DFT results

Calculations on tetragonal VRuRh6 (space group P4/mmm) with DFT (r2SCAN) yield a unit cell volume of 109.2 Å³ and a number of formula units Z of 1.
With DFT (r2SCAN), we obtain for orthorhombic Hg6SeTe5 (space group Cmmm) a unit cell volume of 662.7 Å³ and a number of atoms in the cell of 24.
With PET-OMat-S (machine-learned potential), we obtain for Ni2SnSb (space group P-6m2) a unit cell volume of 69.44 Å³ and a number of formula units Z of 1.
Calculations on tetragonal Al2SSe2 (space group I41md) with TM yield a unit cell volume (20 atoms) of 526.8 Å³.
Calculations on orthorhombic ZrMnCu2Be2 (space group Cmmm) with DFT (r2SCAN) yield a unit cell volume of 153.2 Å³ and a number of atoms in the cell of 12.
With r2SCAN+SOC, we obtain for rhombohedral HfTaC2 (space group R-3m) a unit cell volume (hexagonal axes) of 140.4 Å³ and a number of atoms in the cell of 12.
Calculations on tetragonal Ti2IrSi3 (space group P4/mmm) with TM yield a unit cell volume (6 atoms) of 82.96 Å³.
Calculations on SiTeO4 (space group P21/m) with r2SCAN+D4 yield a unit cell volume (12 atoms) of 162.4 Å³ and a volume per atom of 13.53 Å³.
With PET-OMat-S (machine-learned potential), we obtain for TaNS (space group P4/nmm) a unit cell volume of 77.59 Å³, a number of atoms in the cell of 6 and a volume per atom of 12.93 Å³.
Calculations on cubic V7Rh (space group Im-3m) with DFT (r2SCAN) yield a unit cell volume of 210.8 Å³ and a number of atoms in the cell of 16.
Calculations on tetragonal ScNiGaN (space group P4/nmm) with DFT (r2SCAN) yield a unit cell volume (8 atoms) of 103.4 Å³ and a volume per atom of 12.93 Å³.
With DFT (r2SCAN), we obtain for trigonal V3TiC2Ge2 (space group P3m1) a unit cell volume of 96.71 Å³ and a number of formula units Z of 1.
With DFT (r2SCAN), we obtain for orthorhombic Nb4Mo3Ru (space group Pmmm) a unit cell volume of 131.7 Å³ and a number of atoms in the cell of 8.
Calculations on tetragonal Cs2PbF2Cl4 (space group I4/mmm) with hybrid DFT (HSE06) yield a unit cell volume of 563.1 Å³ and a number of formula units Z of 2.
With hybrid DFT (HSE06), we obtain for trigonal In2Al4As3P3 (space group P3m1) a unit cell volume of 279.7 Å³ and a number of atoms in the cell of 12.
With DFT (r2SCAN), we obtain for cubic Pa2Ir6B (space group Fm-3m) a unit cell volume (Z = 4) of 568.8 Å³.